Calculated properties

CaPuO2Br (space group P21/m)
functional: r²SCAN
E_above_hull: 27 meV/atom
cohesive energy (E<sub>coh</sub>): 5.50 eV per atom
ρ: 6.16 g/cm3
ΔE<sub>f</sub> with SOC: -3.009 eV per atom